{"compound": "amorphous silicon aluminum yttrium oxide (Si0.61Al0.22Y0.17O1.805)", "method": "r2SCAN", "remark": "a learned potential made the glass", "ΔE_f [eV atom⁻¹]": -3.101}